VTe3 [P21/c, no. 14] by r²SCAN+rVV10 -> calculated rate of change of the minimum vertical gap with the natural logarithm of volume 0.10 eV, d(log moment)/d(log volume) 0.35, bulk modulus (K) 27.0 GPa
C5H4CuN3O [Pnma, no. 62] by r²SCAN+rVV10 -> calculated rate of change of the minimum vertical gap with the natural logarithm of volume -0.58 eV, bulk modulus (K) 20.3 GPa
C4H14ClErO9 [C2/c] by r²SCAN+rVV10 (remark: 4f levels left out) -> calculated rate of change of the minimum vertical gap with the natural logarithm of volume -0.13 eV, bulk modulus (K) 30.4 GPa